compound, symmetry, system, method, formation energy [eV per atom]
monoclinic BiSb3Se3Te3, Cm, "sheet, thickness 1 layer", rev-vdW-DF2, -0.15
monoclinic Li2MnVO4, Pc, -, r2SCAN+U, -2.32